Calculated properties

triclinic C24H20CdN10O6 (#2) by hybrid DFT (HSE06) => calculated smallest direct gap 2.88 eV, calculated band gap including spin-orbit coupling 2.84 eV
orthorhombic tantalum nickel selenide TaNiSe5 (#63) by r²SCAN+rVV10 => mean interband ε″ (800–2500 nm) 21